{"compound": "RuNiScY", "space_group": "P4mm, no. 99", "method": "DFT-r2SCAN", "4d-projected electron count per Y site in the occupied bands": 2.2, "mean energy of the filled yttrium 4d states measured from the Fermi level [eV]": -2.19, "3d-projected electron count per Sc site in the occupied bands": 1.8, "mean energy of the filled scandium 3d states measured from the Fermi level [eV]": -2.12, "3d-projected electron count per Ni site in the occupied bands": 8.9, "mean energy of the filled nickel 3d states measured from the Fermi level [eV]": -1.85}
{"compound": "BiSn₂CoLa", "space_group": "P4/mmm, no. 123", "method": "r2SCAN+rVV10", "5d-projected electron count per La site in the occupied bands": 2.3, "mean energy of the filled lanthanum 5d states measured from the Fermi level [eV]": -3.18, "4f-projected electron count per La site in the occupied bands": 0.3, "mean energy of the filled lanthanum 4f states measured from the Fermi level [eV]": -1.77, "3d-projected electron count per Co site in the occupied bands": 8.0, "mean energy of the filled cobalt 3d states measured from the Fermi level [eV]": -2.28}